KSc2F7 in Cmmm was studied in r2SCAN, where its cell volume equals 279.4 Å³ and its number of atoms in the cell equals 20.
CePd2In in Fm-3m was studied in SevenNet-0 (machine-learned potential), where its unit cell volume (Z = 4) equals 330.1 Å³.
Fe₄C in P312, no. 149 was studied in r2SCAN, where its unit-cell volume equals 159.1 Å³ and its number of atoms in the cell equals 15.
Within MACE-MPA-0 (machine-learned potential), Ti₂LaNaO₆ in Amm2, no. 38 is found to have a unit-cell volume (Z = 2) of 239.7 Å³ and a volume per atom of 11.99 Å³.
Ti2SSe3 in P-3m1 was studied in rVV10, where its unit-cell volume equals 261.0 Å³ and its number of atoms in the cell equals 12.
ScNb2Al in F-43m was studied in r²SCAN+rVV10, where its unit-cell volume (Z = 4) equals 293.0 Å³.
Within PET-OMAD-S (machine-learned potential), AlOs₂Ta in Fm3̄m, no. 225 is found to have a unit-cell volume of 234.3 Å³ and a number of atoms in the cell of 16.
Pt2CuIn in Fm-3m was studied in SCAN+rVV10, where its volume of the unit cell (Z = 4) equals 241.5 Å³.
Co₅O₈ in F4̄3m, no. 216 was studied in r2SCAN, where its unit cell volume equals 502.7 Å³, its number of atoms in the cell equals 52 and its volume per atom equals 9.668 Å³.
Within r2SCAN, E-phase NiTiSi is found to have a cell volume V of 155.9 Å³, a number of formula units Z of 4 and a volume per atom of 12.99 Å³.
Within PBE, antifluorite Rb₂Se in Fm3̄m, no. 225 is found to have a unit-cell volume of 534.8 Å³ and a number of formula units Z of 4.
CsCl-type GaRu was studied in revPBE+D3, where its unit cell volume (2 atoms) equals 26.58 Å³.
Within MACE-MPA-0 (machine-learned potential), ZnIn4P4Se in R3m is found to have a unit-cell volume (hexagonal axes) of 785.3 Å³, a number of formula units Z of 3 and a volume per atom of 26.18 Å³.
Within r2SCAN, Pd₅Hf in Cmmm, no. 65 is found to have a cell volume V (Z = 2) of 186.7 Å³.
CoGe₂ in I4/mcm, no. 140 was studied in PBEsol, where its cell volume V (12 atoms) equals 162.5 Å³ and its volume per atom equals 13.54 Å³.
Within rev-vdW-DF2, CaSi₂H₄I₂ in C2/m, no. 12 is found to have a unit cell volume (Z = 2) of 385.2 Å³.
Within MACE-MPA-0 (machine-learned potential), AuPtScMg in F4̄3m, no. 216 is found to have a volume of the unit cell of 285.8 Å³, a number of atoms in the cell of 16 and a volume per atom of 17.86 Å³.
Within PBEsol, Bi₂ZrSrO₈ in C2/m, no. 12 (remark: doubtful: it relaxed to a cell whose proportions differ from the given one's by over 8%) is found to have a volume of the unit cell (24 atoms) of 346.4 Å³ and a volume per atom of 14.43 Å³.
NbHf₁₀CoBa₁₂O₃₆ in R3m, no. 160 was studied in r²SCAN+rVV10, where its unit-cell volume (hexagonal axes, Z = 3) equals 2594 Å³.
Within r2SCAN, SrGeCO in P3m1, no. 156 is found to have a unit-cell volume (Z = 1) of 76.56 Å³.
Within PBEsol, PbAgPr in P6₃mc, no. 186 (remark: not the ground state) is found to have a cell volume V (Z = 2) of 152.5 Å³.
Within r2SCAN, AlGa₂Mn₅ in I4/mmm, no. 139 is found to have a volume of the conventional unit cell (16 atoms) of 224.5 Å³ and a volume per atom of 14.03 Å³.
Within PBEsol, ScNi4In in F-43m is found to have a unit cell volume (Z = 4) of 315.3 Å³.
Within HSE06, Nd₃Si₂S₈Br in C2/c, no. 15 is found to have a unit-cell volume (Z = 4) of 1320 Å³ and a volume per atom of 23.57 Å³.